We ran r2SCAN on Al2InIr3 [P4/mmm] and found that its elastic tensor component C11 is 401 GPa, its elastic tensor component C12 is 121 GPa, its elastic tensor component C13 is 170 GPa, its elastic tensor component C33 is 316 GPa, its elastic tensor component C44 is 101 GPa and its elastic tensor component C66 is 106 GPa.

We ran HSE06 on In2Y4O9 [Cmc2_1] and found that its calculated band gap Eg is 4.0 eV.